Within r2SCAN+U, K2Cu3Ge5O14 (P-1) is found to have a crystal density of 4.37 g/cm³ and a formation energy ΔEcp relative to the most competing phases of 16 meV/atom.
ZrCoGa (P-62m) was studied in r2SCAN, where its crystal density equals 7.86 g/cm³, its formation energy ΔEcp relative to the most competing phases equals 6 meV/atom, its cohesion energy equals 4.93 eV atom⁻¹ and its density of states at the Fermi level equals 0.60 per eV per atom.